DFT results

Compound  Symmetry  Functional  Result
V2Fe2Au  P4/mbm  r2SCAN + SOC  orbital moment μL of V for spins parallel to the c axis -0.025 μB; V orbital magnetic moment (spin quantization axis along a) -0.024 μB
RbMnRuCl6  P312  r2SCAN + SOC  orbital moment of Mn with magnetisation in the [0.43 0 1] direction 0.003 μB; orbital moment of Ru with magnetisation in the [0.43 0 1] direction 0.115 μB; orbital moment of Cl with magnetisation in the [0.43 0 1] direction -0.003 μB; Mn orbital moment for magnetization along [120] 0.003 μB; Ru orbital moment for magnetization along [120] 0.119 μB; Cl orbital moment for magnetization along [120] -0.002 μB
CoRhSi  P4/nmm  r2SCAN + SOC  Co orbital magnetic moment (spin quantization axis along a) 0.052 μB
Ti2Mn2Ir2AlSi  P-4m2  r2SCAN + SOC  m_orb(Mn) for M ∥ b 0.014 μB; m_orb(Ir) for M ∥ b 0.003 μB; orbital moment μL of Ir for spins parallel to the c axis -0.001 μB